First-principles data

r2SCAN run on NpRb₃Cs₂O₆ [C2/m, #12] finished: volume = 22.2 Å³/atom
r2SCAN run on SrLaMg2Ni [P4/mmm] finished: calculated band gap = 0.00 eV
r2SCAN run on HfCa₄N₄ [P1̄, #2] finished: volume = 16.8 Å³/atom
r2SCAN run on Sn₃Pd₄ScSr₂ [P4̄m2, #115] finished: resistivity times mean free path along worst axis = 54.6 ×10⁻¹⁶ Ω m²
r2SCAN run on CaTlNa₂F₈ [Pmmm, #47] finished: magnetisation = 0.074 T, spin polarisation at Fermi level = -100 %
r²SCAN+rVV10 run on BaAu2S2 [I41/amd], at 300 K finished: cubic forces at classical thermal displacements percent of harmonic = 24, four phonon percent of heat carrying phonons scattering = 20, tunnelling percent of conductivity = 10
r²SCAN+rVV10 run on Sn₂In₂S₃ [C2/c, #15] finished: states at the Fermi level per eV per atom of its element (In 5s) = 0.008, states at the Fermi level per eV per atom of its element (In 5p) = 0.037, states at the Fermi level per eV per atom of its element (Sn 5s) = 0.005, states at the Fermi level per eV per atom of its element (Sn 5p) = 0.027, states at the Fermi level per eV per atom of its element (S 3p) = 0.007
RPA@r²SCAN run on rhombohedral boron monosulfide finished: formation energy = -0.61 eV/atom
r²SCAN+rVV10 run on RuTlNaCl₆ [C2, #5] finished: electron density of states mass = 12 m_e, effective density of conduction states at 300 K = 1e+21 per cm³, distance to the next conduction band of its spin = 0.02 eV, hole mass = 16 m_e, hole density of states mass = 10 m_e, effective density of valence states at 300 K = 8e+20 per cm³
r2SCAN run on Cu₂CaSe₂ [P3̄m1, #164] finished: formation energy = -0.98 eV/atom
HSE06 + spin-orbit coupling run on Ag₂BaSiTe₃Se [P1, #1], holes in the valence band finished: Seebeck coefficient at 600 K (doping 1e+18 per cm³) = 431 μV/K, Seebeck coefficient at 600 K (doping 1e+19 per cm³) = 244 μV/K, Seebeck coefficient at 600 K (doping 1e+20 per cm³) = 89 μV/K
r²SCAN+rVV10 run on ZnAl₂O₄(110)/cubic GaN(110) finished: work of separation = 1.84 J/m², shortest distance across = 1.85 Å, interface dipole = -0.36 eV
r2SCAN run on GaCuLaGe₂ [I4̄m2, #119] finished: nearest neighbours (Cu–Ge) = 2.55 Å, nearest neighbours (Ga–Ge) = 2.55 Å, nearest neighbours (La–Ge) = 3.23 Å
r2SCAN run on Ba2Au6InGa [C2/m] finished: interband ε2 (3 eV) = 6.1, interband ε2 (5 eV) = 4.5
r²SCAN and r²SCAN+rVV10 run on tin(IV) sulfide [R3̄m, #166] finished: highest polar longitudinal frequency = 359 cm-1
r2SCAN run on Ni₃CoSi₈ [Pm3̄m, #221] finished: nearest neighbours (Co–Si) = 2.30 Å, nearest neighbours (Ni–Si) = 2.32 Å
r²SCANh run on Zn₁₆PbGe₈Si₇N₃₂ [P1, #1] finished: formation energy = -0.57 eV/atom
r2SCAN run on Pr2(CO3)3 [I213] finished: mean Bader charge (Pr) = 2.36 e, mean Bader charge (C) = 2.38 e, mean Bader charge (O) = -1.32 e
r2SCAN run on BiCu₂Pd₈ [C2/m, #12] finished: electrons per atom (filled shells, Pd 4d) = 9.4, band centre from the Fermi level (filled shells, Pd 4d) = -2.52 eV, electrons per atom (filled shells, Cu 3d) = 9.8, band centre from the Fermi level (filled shells, Cu 3d) = -2.01 eV, electrons per atom (filled shells, Bi 6s) = 1.7, band centre from the Fermi level (filled shells, Bi 6s) = -11.64 eV
r2SCAN run on PtGeS [Pca2₁, #29], at 600 K finished: lattice thermal conductivity (a) = 11 W/(m K), lattice thermal conductivity (b) = 8.9 W/(m K), lattice thermal conductivity (c) = 12 W/(m K)
r²SCAN+U run on MnGa2WO8 [Cmmm], at 300 K finished: frequency below which heat is carried (50%) = 94 cm-1, frequency below which heat is carried (90%) = 318 cm-1
HSE06 run on NiHfAs₂ [P4/nmm, #129] finished: calculated band gap = 0.00 eV
r2SCAN run on ZnCdSi₂As₄ [I4̄, #82] finished: electronic permittivity by r2SCAN = 11.29
PBEsol run on DyCd₃ [I4/mmm, #139], -1.2% uniaxial strain along [110] finished: mean transverse strain = 0.612 %